DFT results

KMn2Cl6 (space group I-42m, No. 121) was studied in r²SCAN+U, where its unit cell volume (18 atoms) equals 456.5 Å³.
Within DFT (r2SCAN), Rb4KNaSb2 (space group P-6m2) is found to have a unit cell volume of 355.0 Å³ and a number of atoms in the cell of 8.
Within AM05, MgLa2GeO6 (space group P4/mmm, No. 123) is found to have a unit cell volume of 115.7 Å³ and a number of formula units Z of 1.
Within DFT (PBEsol), h-ScN (space group P63/mmc) is found to have a unit cell volume of 52.86 Å³, a number of atoms in the cell of 4 and a volume per atom of 13.21 Å³.
Within MACE-MPA-0 (machine-learned potential), LaMo2Si2C (space group P4/mmm, No. 123) is found to have a unit cell volume (6 atoms) of 100.2 Å³.
LuLi6Se8 (space group Fm-3m, No. 225) was studied in DFT (r2SCAN), where its unit cell volume equals 1768 Å³, its number of formula units Z equals 4 and its volume per atom equals 29.47 Å³.
YRu2GeSi (space group I4mm) was studied in DFT (r2SCAN), where its unit cell volume (10 atoms) equals 170.8 Å³ and its volume per atom equals 17.08 Å³.
Within DFT (PBEsol), Cd2Al (space group Immm, No. 71) is found to have a unit cell volume of 119.4 Å³, a number of formula units Z of 2 and a volume per atom of 19.90 Å³.